Calculated properties

PET-OMat-S (machine-learned potential) gives YHf2B6 (P6/mmm) a Hill shear modulus of 217.8 GPa, an isotropic Young's modulus in the Voigt–Reuss–Hill (VRH) scheme of 484.2 GPa, a stiffness matrix element C11 of 512.6 GPa, a stiffness matrix element C12 of 34.55 GPa, a stiffness matrix element C13 of 92.76 GPa and a stiffness matrix element C33 of 405.9 GPa.
r²SCAN predicts that V2Mo2C3 (C2/m) has a ΔHf of -0.31 eV atom⁻¹.
r²SCAN predicts that Ba3Pu4O12 (Im-3) has an E above hull of 56 meV atom⁻¹, an atomisation energy per atom of 6.03 eV atom⁻¹, a theoretical density of 8.07 g/cm3 and a DFT+SOC formation energy of -3.290 eV atom⁻¹.
r²SCAN gives CsRbHgF6 (P3m1) a softest optical mode frequency at q = 0 (negative if unstable) of -111.1 cm^-1.
r2SCAN+rVV10 predicts that C6H6BrClKNO3S (P21/c) has an elastic constant C46 of -1.0 GPa.
r2SCAN with spin–orbit coupling predicts that Ba2Ga(OH)7 (C2/c) has a SOC-corrected r2SCAN band gap of 4.74 eV.
r2SCAN with spin–orbit coupling predicts that hole carriers in YHfSbO6 (P-31c) (remark: The holes are so heavy that they may hop rather than move in bands, which the calculation assumes) has an absolute Seebeck coefficient S(T = 300 K) at doping level N = 1e+18 cm⁻³ of 826 μV K⁻¹, an absolute Seebeck coefficient S(T = 300 K) at doping level N = 1e+19 cm⁻³ of 627 μV K⁻¹, an absolute Seebeck coefficient S(T = 300 K) at doping level N = 1e+20 cm⁻³ of 429 μV K⁻¹ and an absolute Seebeck coefficient S(T = 300 K) at doping level N = 1e+21 cm⁻³ of 232 μV K⁻¹.
r2SCAN+D3 predicts that a-As54Se34Te12 (remark: a learned potential made the glass) has an energy of formation per atom of 0.037 eV atom⁻¹.